Computed values

formula; space group; system; theory; remark; result
CaCu2SiS4; I-42m; -; r2SCAN; -; wavenumber of the lowest-lying optical phonon at the Brillouin zone centre (negative if imaginary) 67.27 cm⁻¹
Ca2ZnWO6; C2/m; -; r2SCAN; -; "bulk modulus divided by modulus of rigidity 2.49; longitudinal sound velocity 6.29 km/s; shear-wave speed cs 3.22 km/s; average sound speed v_avg 3.61 km/s; Debye temperature (ΘD) 472 K; minimum lattice thermal conductivity κ_min 1.4 W/(m·K)"
Ba2ScAgO4; P4/mmm; -; MACE-MPA-0 (machine-learned potential); -; "polycrystalline shear modulus in the Voigt-Reuss-Hill approximation 28.66 GPa; Young's modulus (Voigt–Reuss–Hill average) 76.88 GPa; elastic constant C11 152.6 GPa; elastic constant C12 45.48 GPa; elastic constant C13 40.52 GPa; elastic constant C33 168.9 GPa"
LaRh2Bi3; Pmc2_1; -; r2SCAN; -; density of states at the Fermi level with spin-orbit coupling 0.58 per eV per atom
wurtzite aluminium nitride; P6_3mc; germanium–oxygen defect pair (Ge_Al–O_N); PBE0; -; "pair binding energy ((Ge_Al–O_N)^2+ formed from Ge_Al^+ + O_N^+, isolated defects minus complex) -1.12 eV; pair binding energy ((Ge_Al–O_N)^0 formed from Ge_Al^- + O_N^+, isolated defects minus complex) 2.29 eV; pair binding energy ((Ge_Al–O_N)^2- formed from Ge_Al^- + O_N^-, isolated defects minus complex) 1.85 eV"
B19 TiAu; -; -; r2SCAN; -; "titanium 3d density of states at the Fermi energy per eV per titanium atom 1.11; gold 5d density of states at the Fermi energy per eV per gold atom 0.11"
I-42d CdSnAs2(101) on Pm-3m KHgF3(110); -; -; r²SCAN+rVV10 with HSE06 band edges; -; ΔEv (CdSnAs2 relative to KHgF3) 1.37 eV
film of orthorhombic Al4CO4(110) on rhombohedral Al2O3(01-12); -; -; r²SCAN+rVV10 with HSE06 band edges; -; "ΔEv (Al4CO4 relative to Al2O3) 1.35 eV; ΔEc (Al4CO4 relative to Al2O3) -1.64 eV"
LaIn3S6; P2_1/m; -; r2SCAN; -; "shear modulus 28 GPa; elastic modulus 74 GPa"
Np3Si2; P4/mbm; -; r2SCAN; -; "Si-site Vzz 2.54 ×10²¹ V/m²; η of the EFG at Si 0.19"
MgPb3S2Se2; R-3m; (10-10) surface, 3.6 Å film; HSE06; -; theoretical direct band gap 0.835 eV
LiCa3OsO6; R-3c; -; HSEsol; -; theoretical electronic band gap 2.57 eV
Na3OsCl8; C222; -; r²SCAN+rVV10; -; "distance to the convex hull 96 meV per atom; atomisation energy per atom 3.20 eV/atom; ρ_calc 2.85 g cm⁻³; E_form (SOC) -1.328 eV/atom"
ordered BeSe0.5S0.5; P3m1; -; HSE06; -; E_form -1.04 eV/atom
ZnNiMoO(PO4)2; Pnma; -; r²SCAN+U; -; "Zn-site Vzz 2.16 ×10²¹ V/m²; η of the EFG at Zn 0.19; unsigned quadrupole coupling constant (QCC) of Zn 6.38 MHz; maximum zinc nuclear quadrupole resonance (NQR) frequency 1.90 MHz; Ni-site Vzz 1.92 ×10²¹ V/m²; η of the EFG at Ni 0.18"
SnTeSe4; P2/m; mobile holes (h⁺); r²SCAN + spin-orbit coupling; The undoped crystal's own electrons and holes change the coefficient by 10 μV/K or more up to 10²⁰ per cm³ at 300 K, up to 10²⁰ at 600 K and up to 10²¹ at 900 K, and the second set's often at heavier doping and lower temperature too. Those values hang on the overlap, and on giving electrons and holes the same relaxation time. r2SCAN can close a real gap. HSE06 gives these bands a gap of 0.22 eV; "Seebeck coefficient at 600 K and a carrier concentration of 1e+18 cm⁻³ 54 μV K⁻¹; Seebeck coefficient at 600 K and a carrier concentration of 1e+19 cm⁻³ 67 μV K⁻¹; Seebeck coefficient at 600 K and a carrier concentration of 1e+20 cm⁻³ 152 μV K⁻¹; Seebeck coefficient at 600 K and a carrier concentration of 1e+21 cm⁻³ 116 μV K⁻¹"
Ga3Al2N2P3; Cm; (010) surface, 5.3 Å film; HSE06; -; theoretical direct band gap 1.670 eV
chalcopyrite AISe; I-42d; (110) surface, AgInSe2 termination above AgInSe2; r²SCAN+rVV10; -; "surface relaxation Δz of the outer In atoms (relative to the slab center, outward positive) -0.60 Å; surface relaxation Δz of the outer Ag atoms (relative to the slab center, outward positive) -0.67 Å"
TiMoBi; Cmcm; -; r²SCAN+rVV10; -; "unsigned quadrupole coupling constant (QCC) of Mo 2.40 MHz; maximum molybdenum nuclear quadrupole resonance (NQR) frequency 0.719 MHz; Bi-site Vzz -23.9 ×10²¹ V/m²; η of the EFG at Bi 0.04; unsigned quadrupole coupling constant (QCC) of Bi 244 MHz; maximum bismuth nuclear quadrupole resonance (NQR) frequency 40.7 MHz"
amorphous SiLaTiOxNy (Si:La:Ti = 50:41:9, O:N = 67:33); -; -; HSE06; a learned potential made the glass; theoretical Eg including tail states 3.695 eV
CaAu2O4; I41/a; Cl on O's site; r²SCAN with HSE06 band edges; -; "unpaired-spin count for q = +1 0.00; unpaired-spin count for q = 0 1; unpaired-spin count for q = -1 2"
PbBe2(PO4)2; P2_1/c; -; r²SCAN shifted to the HSE06 gap; -; "direct optical absorption onset E_onset at 1 μm⁻¹ 6.33 eV; theoretical onset energy in excess of the band gap Eg 0.15 eV; direct optical absorption onset E_onset at 10 μm⁻¹ 6.48 eV; direct absorption coefficient at 589 nm 0.00 per μm; maximum theoretical PV efficiency for a 0.5-micrometer-thick absorber (direct absorption only) 0.0 %"
anti-ThCr2Si2-type La2BiO2(101)/tetragonal CoPt(100); -; -; r²SCAN+rVV10; -; "work of separation per unit area 2.29 J/m2; minimum distance across the interface d_min 2.56 Å; ΔΦ (La2BiO2 relative to CoPt) -1.40 eV"
P-3m1 PtTe2(0001) on Fm-3m TiC(100); -; -; r²SCAN+rVV10; -; "work of separation per unit area 0.61 J/m2; minimum distance across the interface d_min 2.30 Å; ΔΦ (PtTe2 relative to TiC) -0.14 eV"